DFT results

Fe$_{3}$TiO$_{6}$ [R3] by CHGNet 0.3.0 (machine-learned potential) → unit cell volume (hexagonal axes) 321.4 Å³, number of atoms in the cell 30
Hf3Co2Pt2Si5 [Pmm2] by SevenNet-0 (machine-learned potential) → unit cell volume (Z = 1) 199.6 Å³